DFT results

BaYCuFeO<sub>5</sub> in P4mm, #99 by PBEsol+U -> static dielectric constant 21
TmNiAl in P-62m, #189 by DFT (r2SCAN) -> wavelength (dip in reflectance) 670 nm, reflectance (dip in reflectance) 47 %
Y<sub>3</sub>CuGeSe<sub>7</sub> in P6<sub>3</sub>, #173 by HSE06 with spin–orbit coupling -> undoped Seebeck coefficient with scattering by density of states (900 K) -557 μV/K
Be<sub>4</sub>WO<sub>7</sub> in F-43m, #216 by r2SCAN with spin–orbit coupling -> r2SCAN gap with the coupling 2.95 eV
Sc<sub>4</sub>SbTe<sub>4</sub> in C2/m, #12 by r2SCAN+rVV10 -> colour CIELAB (L*) 67, colour CIELAB (a*) -1, colour CIELAB (b*) 0.00, colour CIELAB (C*) 1
C<sub>18</sub>H<sub>10</sub>N<sub>2</sub>SSe in Pmn2<sub>1</sub>, #31 by r2SCAN+rVV10 -> electron mass (along c) 3.2 m_e, electron mass (along a) 5.1 m_e, electron mass (along b) 8.9 m_e
ScCoRhIn in F-43m by DFT (r2SCAN) -> magnetic moment 0.0 μB/atom
AsPO<sub>5</sub> in P2<sub>1</sub>2<sub>1</sub>2<sub>1</sub>, #19 by r2SCAN+rVV10 -> shear modulus 79 GPa, Young's modulus 195 GPa
BaEuZnS<sub>3</sub> in Cmcm, #63 by r2SCAN+rVV10 -> volume 25 Å³/atom
BaPt2Li4 in I4/mmm by mBEEF -> formation energy -0.4 eV/atom
Nb(110) [Im-3m] on top of LuVO<sub>4</sub>(110) [I4<sub>1</sub>/amd] by r2SCAN+rVV10 (remark: this method failed a lab check: work of separation) -> work of separation 2.15 J/m²
Zn2Ti3O8 in P4332, Ti 2p core level, reference: titanium, in space group 194 by DFT (r2SCAN) -> binding energy from the valence band top 455.12 eV, binding energy shift 1.32 eV, initial state part of the shift -0.53 eV, screening part of the shift 1.85 eV
Ca<sub>2</sub>RhPd<sub>3</sub>Ge<sub>4</sub> in P-4m2, #115 by DFT (r2SCAN) -> states at the Fermi level per eV per atom of its element (Ca 3d) 0.32, states at the Fermi level per eV per atom of its element (Rh 4d) 0.62, states at the Fermi level per eV per atom of its element (Pd 4d) 0.25, states at the Fermi level per eV per atom of its element (Ge 4s) 0.044, states at the Fermi level per eV per atom of its element (Ge 4p) 0.43
Ti<sub>9</sub>Nb<sub>4</sub>Al<sub>11</sub> in Cmmm, #65 by DFT (r2SCAN) -> Curie Weiss temperature 163 K
ZrCo<sub>3</sub>B in Pm-3m, #221 by DFT (r2SCAN) -> lowest optical phonon at the zone centre (negative if imaginary) 127.6 cm⁻¹
TlCl<sub>2</sub> in I4<sub>1</sub>/a, #88 by HSEsol -> formation energy -0.9 eV/atom
Pt<sub>5</sub>InGa in P4/mmm, #123 by PET-MAD-S 1.6 (machine-learned potential) -> formation energy -0.5 eV/atom
hexagonal Mn3Sn in P63/mmc by DFT (r2SCAN) -> colour CIELAB (L*) 76, colour CIELAB (a*) 2, colour CIELAB (b*) 4, colour CIELAB (C*) 5
CeOsP<sub>2</sub> in R-3m, #166 by DFT (r2SCAN) -> electron mass (in the ab plane) 2.5 m_e, electron mass (along c) 2.7 m_e
ZrSnS<sub>2</sub>Te<sub>2</sub> in Cm, #8 by vdW-DF2 (remark: doubtful: it includes the strain energy of another functional's geometry) -> formation energy -0.7 eV/atom
InSnSb in F-43m, #216 by sX-LDA -> density of states within about 0.2 eV of the Fermi level 0.628 states/eV per atom, mean Fermi velocity 9.841 10⁵ m/s
BaIr<sub>2</sub>GaGe in P4/nmm, #129 by DFT (r2SCAN) -> interband ε2 (3 eV) 12, interband ε2 (5 eV) 6.5
TiRhPdAu in Pmmm, #47 by DFT (r2SCAN) -> electrons per atom (filled shells, Ti 3d) 2.7, band centre from the Fermi level (filled shells, Ti 3d) -3.04 eV, electrons per atom (filled shells, Rh 4d) 8.4, band centre from the Fermi level (filled shells, Rh 4d) -2.85 eV, electrons per atom (filled shells, Pd 4d) 9.3, band centre from the Fermi level (filled shells, Pd 4d) -3.76 eV
Pb<sub>4</sub>SnF<sub>10</sub> in R-3m, #166 by DFT (r2SCAN) -> r2SCAN gap without the coupling 3.77 eV